optPBE-vdW predicts that Ce3SnO8 (space group Pm-3m) (remark: doubtful: the cell and its end members may not have kept one structure) has an energy of mixing ΔE_mix (reference states: CeO2 and SnO2, both in space group Fm-3m) of 80.73 meV/atom.